First-principles data

monoclinic Au$_{2}$HfO$_{5}$ (P2$_{1}$/c) by PET-MAD, harmonic, at constant volume, on a structure that the potential relaxed and DFT didn't -> harmonic heat capacity at 298 K by a learned potential 152.0 J/(mol K)
NiB4O7 (Cmcm) by harmonic phonons (r2SCAN+U, with PBEsol+U's Born charges) -> ratio of the lowest phonon gap's upper edge to its lower (1 if there is no gap) by r2SCAN+U 1, zero-point energy by r2SCAN+U 123.2 meV per atom, vibrational entropy at 298 K by r2SCAN+U 100 J/(mol K), harmonic heat capacity at 298 K by r2SCAN+U 148 J/(mol K)
orthorhombic SrSnSe$_{3}$ (Pnma) by r2SCAN+rVV10 -> vibrational entropy (50 K) 27.0 J/(mol K), vibrational entropy (100 K) 78.5 J/(mol K), vibrational entropy (200 K) 153.0 J/(mol K), vibrational entropy (298 K) 200.0 J/(mol K), vibrational entropy (600 K) 285.5 J/(mol K), vibrational entropy (1000 K) 349.0 J/(mol K)
IrAgCl2F4 (C2/m) by r2SCAN -> vibrational entropy (50 K) 41.6 J/(mol K), vibrational entropy (100 K) 96.0 J/(mol K), vibrational entropy (200 K) 185.6 J/(mol K), vibrational entropy (298 K) 251.2 J/(mol K), vibrational entropy (600 K) 380.0 J/(mol K), vibrational entropy (1000 K) 479.2 J/(mol K)
rhombohedral Zr$_{2}$V$_{3}$Ir (R$\bar{3}$m) by PBEsol+DMFT -> electronic heat capacity coefficient γ 8.670 mJ/(mol K²)
ullmannite-type BiIrTe by r2SCAN -> isochoric heat capacity (50 K) 27.9 J/(mol K), isochoric heat capacity (100 K) 55.2 J/(mol K), isochoric heat capacity (200 K) 69.0 J/(mol K), isochoric heat capacity (298 K) 72.0 J/(mol K), isochoric heat capacity (600 K) 74.1 J/(mol K), isochoric heat capacity (1000 K) 74.7 J/(mol K)
Pd$_{8}$Al$_{21}$ in which Ag and Sn respectively replace 8 of 16 Pd and 17 of 42 Al atoms by r2SCAN (remark: it fails the test of stability) -> volume change on forming from the elements -0.11 %, heat of formation -0.1365 eV/atom, energy above competing phases 0.1499 eV/atom
tetragonal Cs$_{2}$MnF$_{5}$ (P4/mmm) by r2SCAN+U -> isochoric heat capacity (50 K) 65.6 J/(mol K), isochoric heat capacity (100 K) 112.8 J/(mol K), isochoric heat capacity (200 K) 158.4 J/(mol K), isochoric heat capacity (298 K) 176.8 J/(mol K), isochoric heat capacity (600 K) 192.8 J/(mol K), isochoric heat capacity (1000 K) 196.8 J/(mol K)
hexagonal Ti$_{9}$Cr$_{4}$Co (P6$_{3}$/mmc) by r2SCAN -> energy above hull 68 meV/atom, cohesive energy 4.34 eV/atom, states at Fermi level 0.94 per eV per atom, unenhanced Sommerfeld coefficient 30.9 mJ/(mol K²), density 5.28 g/cm³
WC-type niobium nitride (NbN) (P$\bar{6}$m2), under an applied pressure of 7.5 GPa by PBEsol -> entropy at 298.15 K 26.90 J/(mol K); vs observed: NbN (phase not stated) at ambient pressure: standard entropy = 8.25 cal/(mol K) (298 K)
tetragonal CoGa$_{3}$ (P4$_{2}$/mnm) by r2SCAN -> superconducting gap 0.047 meV, London penetration depth 94 nm, coherence length 1400 nm, Sommerfeld coefficient with phonon enhancement 2.6 mJ/(K² mol of formula units), states of both spins at Fermi level 0.19 per eV per atom, plasma energy 2.5 eV; vs observed: Sommerfeld coefficient = 2.5 mJ/(mol K²) (tetragonal)
tetragonal Sc$_{4}$CoCu$_{3}$ (P4/mmm), (001) plane strained biaxially by -3.6% by PBEsol+DMFT -> electronic heat capacity coefficient γ 17.296 mJ/(mol K²)
orthorhombic WRu (Pmma) by PBEsol+DMFT -> electronic heat capacity coefficient γ 4.946 mJ/(mol K²)
La2Ir5B2 (R-3m) by r2SCAN -> energy above hull 0.0 meV/atom, cohesive energy 6.98 eV/atom, states at Fermi level 0.29 per eV per atom, unenhanced Sommerfeld coefficient 6.03 mJ/(mol K²), density 14.77 g/cm³, formation energy with spin-orbit coupling -0.753 eV/atom
cubic Al$_{4}$SbAs$_{3}$ (P$\bar{4}$3m) by r2SCAN+rVV10 -> isochoric heat capacity (50 K) 44.8 J/(mol K), isochoric heat capacity (100 K) 96.0 J/(mol K), isochoric heat capacity (200 K) 156.0 J/(mol K), isochoric heat capacity (298 K) 176.8 J/(mol K), isochoric heat capacity (600 K) 193.6 J/(mol K), isochoric heat capacity (1000 K) 197.6 J/(mol K)
tetragonal ZrTaAs (I4/mmm) by r2SCAN -> energy above hull 30 meV/atom, cohesive energy 6.37 eV/atom, states at Fermi level 0.45 per eV per atom, unenhanced Sommerfeld coefficient 3.18 mJ/(mol K²), density 10.44 g/cm³, formation energy with spin-orbit coupling -0.867 eV/atom
monoclinic Ag$_{6}$ZnGa$_{5}$ (C2/m) by r2SCAN -> energy above hull 64 meV/atom, cohesive energy 2.70 eV/atom, states at Fermi level 0.31 per eV per atom, unenhanced Sommerfeld coefficient 8.8 mJ/(mol K²), density 8.72 g/cm³
IrNiO$_{4}$, slab model of the (001) surface, thickness ≈ 10 Å, indices referred to the ordered cell, N substituted for the outermost O by PBEsol+DMFT -> electronic heat capacity coefficient γ 16.008 mJ/(mol K²)
amorphous SiO$_{2}$–K$_{2}$O–Na$_{2}$O (66.7 mol% SiO$_{2}$, 20 mol% K$_{2}$O, 13.3 mol% Na$_{2}$O) by r2SCAN+rVV10 (remark: a learned potential made the glass) -> vibrational entropy at 300 K 2.42 k_B per atom, zero-point energy 82.1 meV/atom
hexagonal titanium monosulfide (TiS) (P$\bar{6}$m2) by PBEsol+DMFT -> electronic heat capacity coefficient γ 0.850 mJ/(mol K²)
Ca2Au3Zn4Ge (P-4m2) by r2SCAN -> energy above hull 67 meV/atom, cohesive energy 2.90 eV/atom, states at Fermi level 0.37 per eV per atom, unenhanced Sommerfeld coefficient 8.8 mJ/(mol K²), density 8.47 g/cm³, formation energy with spin-orbit coupling -0.489 eV/atom
tetragonal Ni$_{9}$GeAs$_{2}$ (P4/mmm) by r2SCAN -> energy above hull 49 meV/atom, cohesive energy 4.45 eV/atom, states at Fermi level 0.70 per eV per atom, unenhanced Sommerfeld coefficient 19.9 mJ/(mol K²), density 9.33 g/cm³
CaMoSbO6 (C2/c) by r2SCAN+U -> vibrational entropy (50 K) 12.6 J/(mol K), vibrational entropy (100 K) 44.1 J/(mol K), vibrational entropy (200 K) 111.6 J/(mol K), vibrational entropy (298 K) 171.9 J/(mol K), vibrational entropy (600 K) 305.1 J/(mol K), vibrational entropy (1000 K) 414.0 J/(mol K)
rhombohedral Mg$_{2}$Ni$_{3}$Ge (R$\bar{3}$m) by r2SCAN -> energy above hull 0.0 meV/atom, cohesive energy 3.90 eV/atom, states at Fermi level 0.38 per eV per atom, unenhanced Sommerfeld coefficient 5.34 mJ/(mol K²), density 6.12 g/cm³